Computed values

Crystal, Symmetry, System, Functional, Optical reflectivity at a wavelength of 589 nm [%], Refractive index at 589 nm, Optical constant k at λ = 589 nm, Refractive index at 193 nm, Optical constant k at λ = 193 nm
Hf4NbGa3, I4/mmm, -, DFT-r2SCAN, 59.91, 4.117, 3.858, 1.347, 2.191
tetragonal InLu₂Ni₄Si₃, "P4̄m2, No. 115", constrained to the La₂Ni₄InSi₃ lattice, DFT-r2SCAN, 50.13, 2.480, 2.790, 1.456, 2.195